{"formula": "CuSr₂GeSi₂", "sg": "Pmm2", "case": "spin-orbit: if heavy", "xc": "r2SCAN", "Allen-Dynes logarithmic average frequency ωln (r2SCAN, any SOC correction included) [meV]": 17.7, "London magnetic penetration depth of the defect-free crystal (r2SCAN plus any SOC correction) [nm]": 74, "ξ0 (clean limit, r2SCAN + any SOC correction) [nm]": 3904, "λ⟨ω²⟩ (r2SCAN, with any SOC correction) [meV²]": 181}
{"formula": "NiTc₃Sc₂", "sg": "R-3m", "case": "spin-orbit: if heavy", "xc": "r2SCAN", "Allen-Dynes logarithmic average frequency ωln (r2SCAN, any SOC correction included) [meV]": 18.5, "defect-free London length λL [nm]": 46, "ξ0 (clean limit, r2SCAN + any SOC correction) [nm]": 199, "r2SCAN Fermi-surface spread of the superconducting gap Δk, including any spin-orbit correction [%]": 77, "λ⟨ω²⟩ (r2SCAN, with any SOC correction) [meV²]": 232}